Calculated properties

compound; symmetry; method; result
trigonal Ga4As3Sb; P3m1; DFT-r2SCAN; "unit cell volume 194.1 Å³; number of formula units Z 1"
rhombohedral Ti5Al2CN2; R-3m; DFT-PBEsol; "cell volume (hexagonal axes) 373.4 Å³; number of formula units Z 3"